Computed values

## orthorhombic tin selenide (Sn3Se4) (Pbam)
PET-MAD-S 1.6 (machine-learned potential) results
remark: doubtful: it relaxed to a cell whose proportions differ from the given one's by over 8%
volume of the conventional unit cell: 423.8 Å³
number of formula units Z: 2

## CrP (Cmcm)
r2SCAN meta-GGA results
volume of the conventional unit cell: 93.13 Å³
number of atoms in the cell: 8